Ta3Sn (P4/mmm) by r2SCAN meta-GGA → absorption of a small sphere in water (400 to 700 nm) 11 μm²/μm³, absorption of a small sphere in water (700 to 1350 nm) 4.1 μm²/μm³
scandium palladium oxide Sc<sub>3</sub>PdO (Cmcm, No. 63) by r2SCAN meta-GGA → absorption of a small sphere in water (400 to 700 nm) 27 μm²/μm³, absorption of a small sphere in water (700 to 1350 nm) 5.9 μm²/μm³
ordered Sr<sub>0.5</sub>Ca<sub>0.5</sub>Bi (P4/mmm, No. 123) by r²SCAN+rVV10 → absorption of a small sphere in water (400 to 700 nm) 33 μm²/μm³, absorption of a small sphere in water (700 to 1350 nm) 1.6 μm²/μm³
intermetallic Ta<sub>2</sub>NiPt (P4mm, No. 99) by r2SCAN meta-GGA → absorption of a small sphere in water (400 to 700 nm) 9.5 μm²/μm³, absorption of a small sphere in water (700 to 1350 nm) 4.4 μm²/μm³
calcium palladium antimonide CaPd<sub>3</sub>Sb<sub>2</sub> (C2/m, No. 12) by r2SCAN meta-GGA → absorption of a small sphere in water (400 to 700 nm) 23 μm²/μm³, absorption of a small sphere in water (700 to 1350 nm) 6.2 μm²/μm³
Ba3GaGe3 (Imm2) by r2SCAN meta-GGA → absorption of a small sphere in water (400 to 700 nm) 12 μm²/μm³, absorption of a small sphere in water (700 to 1350 nm) 7.5 μm²/μm³
intermetallic HfRh<sub>4</sub> (I4/m, No. 87) by r2SCAN meta-GGA → absorption of a small sphere in water (400 to 700 nm) 8.0 μm²/μm³, absorption of a small sphere in water (700 to 1350 nm) 2.4 μm²/μm³
Y2CuGa3 (P3m1) by r2SCAN meta-GGA → absorption of a small sphere in water (400 to 700 nm) 14 μm²/μm³, absorption of a small sphere in water (700 to 1350 nm) 4.1 μm²/μm³